r2SCAN+rVV10 predicts that K4OSe (P21/c, #14) has a distance to the next valence band of 0.00 eV.

r²SCAN predicts that ZrH2Te (R3m, #160) has a distance to the next valence band of 0.79 eV.

r2SCAN+rVV10 gives CsKSnSe2S (C2/m) a distance to the next valence band of 0.05 eV.

r2SCAN+rVV10 predicts that the thallium lead chloride TlPb2Cl5 (P21/c, #14) has a distance to the next valence band of 0.00 eV.

r2SCAN+rVV10 predicts that Fr2PtPo2 (Immm, #71) has a distance to the next valence band of 0.29 eV.

r2SCAN+rVV10 gives C11H12BrClN2O2 (P-1, #2) a distance to the next valence band of 0.16 eV.

r²SCAN gives Sn5F12 (P21/c) a distance to the next valence band of 0.00 eV.

r2SCAN+rVV10 predicts that the rubidium zirconium titanium sulfide Rb2ZrTiS5 (Cmc21, #36) has a distance to the next valence band of 0.00 eV.

r²SCAN gives lithium tetrachlorogallate (LiGaCl4) (P21/c, #14) a distance to the next valence band of 0.00 eV.

r2SCAN+rVV10 gives Na2Ga2Te3S (C2, #5) a distance to the next valence band of 0.45 eV.

r2SCAN+rVV10 gives KNa2PSe4 (P-421c, #114) a distance to the next valence band of 0.07 eV.

r2SCAN+rVV10 gives C6H18SSi2 (C2/c, #15) a distance to the next valence band of 0.00 eV.

r2SCAN+rVV10 gives the potassium platinum selenide K2PtSe2 (Immm, #71) a distance to the next valence band of 0.56 eV.

r2SCAN+rVV10 gives the thallium mercury beryllium fluoride Tl2HgBe2F8 (R-3m, #166) a distance to the next valence band of 0.83 eV.

r²SCAN gives the yttrium silver selenide YAgSe2 (P-3m1, #164) a distance to the next valence band of 0.00 eV.

r2SCAN+rVV10 gives the lanthanum indium selenide LaInSe2 (Amm2, #38) a distance to the next valence band of 2.14 eV.

r2SCAN+rVV10 predicts that CsBiGeS4 (P21/c, #14) has a distance to the next valence band of 0.00 eV.

r²SCAN predicts that the radium scandium fluoride RaSc2F8 (C2, #5) has a distance to the next valence band of 0.07 eV.

r²SCAN predicts that the lanthanum yttrium oxide La3Y13O24 (P1, #1) has a distance to the next valence band of 0.01 eV.

r²SCAN predicts that the rubidium strontium neptunium oxide RbSr2NpO6 (P21/c, #14) has a distance to the next valence band of 0.00 eV.

r²SCAN predicts that La2SiO4Se (Pbcm, #57) has a distance to the next valence band of 0.00 eV.

r²SCAN predicts that Ca2MgGe2O7 (P-421m) has a distance to the next valence band of 0.00 eV.

r²SCAN gives the barium calcium bismuth oxide Ba3CaBi2O9 (Immm, #71) a distance to the next valence band of 0.02 eV.

r²SCAN gives the lithium copper thorium sulfide LiCuThS3 (Cmcm, #63) a distance to the next valence band of 0.04 eV.

r²SCAN gives the magnesium zinc selenide MgZn7Se8 (F-43m, #216) a distance to the next valence band of 0.00 eV.

r²SCAN gives SrCaLaSbO6 (P-1, #2) a distance to the next valence band of 0.04 eV.

r²SCAN gives BaHgO2 (R-3m) a distance to the next valence band of 0.00 eV.

r²SCAN gives the strontium hafnium oxide Sr2Hf7O16 (R-3, #148) a distance to the next valence band of 0.10 eV.

r2SCAN+rVV10 predicts that C7H11NO7 (P21, #4) has a distance to the next valence band of 0.00 eV.

r²SCAN predicts that NaPdPS4 (I4/mcm, #140) has a distance to the next valence band of 0.44 eV.

r2SCAN+rVV10 predicts that KYGeSe4 (P21, #4) has a distance to the next valence band of 0.03 eV.

r²SCAN gives Rb3Ag(PO4)2 (P-1, #2) a distance to the next valence band of 0.11 eV.